At the r²SCAN level, Fe2Ge2Ho (I4/mmm) shows a ρ × λ (worst axis) of 20.5 ×10⁻¹⁶ Ω m² and a current spin polarisation P of 65 %.

At the r²SCAN level, Ag2CeGe2 (I4/mmm) shows a ρ × λ (worst axis) of 24.8 ×10⁻¹⁶ Ω m² and a current spin polarisation P of -18 %.

At the r2SCAN+rVV10 level, ZrAt2Cl (Cmcm) shows a ρ × λ (worst axis) of 321 ×10⁻¹⁶ Ω m².

At the r²SCAN level, LaYMg17 (R3m) shows a ρ × λ (worst axis) of 29.0 ×10⁻¹⁶ Ω m².

At the r²SCAN level, Ir3MgTa2 (P4/mmm) shows a ρ × λ (worst axis) of 15.1 ×10⁻¹⁶ Ω m².

According to r²SCAN, MnRhTaTi (P4mm) has a ρ × λ (worst axis) of 11.7 ×10⁻¹⁶ Ω m².

According to r²SCAN, SrCoAl4 (Pmma) has a ρ × λ (worst axis) of 26.9 ×10⁻¹⁶ Ω m².

According to r²SCAN, Co2MnW (P4/mmm) has a ρ × λ (worst axis) of 13.1 ×10⁻¹⁶ Ω m² and a current spin polarisation P of 43 %.